DFT results

Ga$_3$Mo$_4$Se$_{10}$S [P321] | MPB, on r2SCAN+rVV10 with the gap of HSE06 | minimum center-to-center spacing of two waveguides at a wavelength of 1550 nm: 1003 nm